Computed values

Compound  Space group  Functional  Result
BFe6Ta2  I4/mmm, no. 139  DFT-r2SCAN  DOS at E_F with SOC 0.73 per eV per atom; E_coh (SOC) 5.35 eV atom⁻¹
AgCa3Pt2  P4/mmm, no. 123  DFT-r2SCAN  DOS at E_F with SOC 0.30 per eV per atom
Ca2IrSn8  P4/mmm, no. 123  DFT-r2SCAN  DOS at E_F with SOC 0.25 per eV per atom
Au2Ca3P4Zn2  P-3m1, no. 164  DFT-r2SCAN  DOS at E_F with SOC 0.06 per eV per atom
At6EuFr2Li  Fm-3m, no. 225  r2SCAN+rVV10  DOS at E_F with SOC 0.74 per eV per atom
AuCuRh2Sc4  R-3m, no. 166  DFT-r2SCAN  DOS at E_F with SOC 0.57 per eV per atom
YMgIr4  F-43m  DFT-r2SCAN  DOS at E_F with SOC 0.99 per eV per atom; E_coh (SOC) 5.82 eV atom⁻¹
Pt2Sb2Sr  C2/m, no. 12  DFT-r2SCAN  DOS at E_F with SOC 0.41 per eV per atom
BPPt6Sr2  R-3m, no. 166  DFT-r2SCAN  DOS at E_F with SOC 0.31 per eV per atom
AuCa6Cu2  Immm, no. 71  DFT-r2SCAN  DOS at E_F with SOC 0.80 per eV per atom
Cu2GeTe3  Imm2, no. 44  r2SCAN+rVV10  DOS at E_F with SOC 0.14 per eV per atom
GaLi2NaSb2  Pmc2_1, no. 26  DFT-r2SCAN  DOS at E_F with SOC 0.01 per eV per atom
MgRuSn  P4/nmm  DFT-r2SCAN  DOS at E_F with SOC 0.42 per eV per atom
LaSbSn  Cmcm, no. 63  r2SCAN+rVV10  DOS at E_F with SOC 0.44 per eV per atom
Bi2Ca3InN  Immm, no. 71  r2SCAN+rVV10  DOS at E_F with SOC 0.11 per eV per atom
Au3MnZn5  P6_3/mcm, no. 193  DFT-r2SCAN  DOS at E_F with SOC 0.22 per eV per atom